DFT results

Calculations on orthorhombic Pd5Au6Zn (Immm) with DFT (r2SCAN) yield a real part of the dielectric function at 633 nm of -6.9 and a dielectric loss factor ε″ at 633 nm wavelength of 17. Calculations on cubic Nb6IrAu (Pm-3) with DFT (r2SCAN) yield a real part of the dielectric function at 633 nm of -9.5 and a dielectric loss factor ε″ at 633 nm wavelength of 35. With DFT (r2SCAN), we obtain for cubic HfMnRu2 (Fm-3m) a real part of the dielectric function at 633 nm of 3.5 and a dielectric loss factor ε″ at 633 nm wavelength of 19. Calculations on tetragonal Ti6MoRu (I4/mmm) with DFT (r2SCAN) yield a real part of the dielectric function at 633 nm of 6.2 and a dielectric loss factor ε″ at 633 nm wavelength of 27. With DFT (r2SCAN), we obtain for Ca4In2Sn5 (P2/m) a real part of the dielectric function at 633 nm of -13 and a dielectric loss factor ε″ at 633 nm wavelength of 19. With DFT (r2SCAN), we obtain for orthorhombic Mg2CuAu8 (Immm) a real part of the dielectric function at 633 nm of -16 and a dielectric loss factor ε″ at 633 nm wavelength of 9.4. With r²SCAN+rVV10, we obtain for tetragonal La5InTe4 (I4/m) a real part of the dielectric function at 633 nm of 0.83 and a dielectric loss factor ε″ at 633 nm wavelength of 8.1. Calculations on tetragonal Ba2AuIn3Ga4 (P-4m2) with DFT (r2SCAN) yield a real part of the dielectric function at 633 nm of -3.6 and a dielectric loss factor ε″ at 633 nm wavelength of 23.